Crystal & Space group & Case & Theory & Δμ$_{tot}$ [μ_B] \\
\hline
Ca$_2$Ti$_3$O$_8$ & C2/m & neutral V$_\text{Ca}$, calcium chemical potential at its upper limit & r2SCAN & 0.0 \\
wurtsalt ZnZrN$_2$ & P3m1 & neutral V$_\text{Zr}$, zirconium chemical potential at its upper limit & r2SCAN & 0.0 \\